Simulation summary

[DFT-r2SCAN] YZr (Cmcm): unscreened plasma energy of free electrons = 3.51 eV, least unscreened plasma energy over polarisations = 3.20 eV, lowest plasmon = 14.00 eV, plasmonic quality −ε1/ε2 at 633 nm = 0.06, sunlight absorbed by an opaque piece = 41 %, daylight through a 10 nm film = 17 %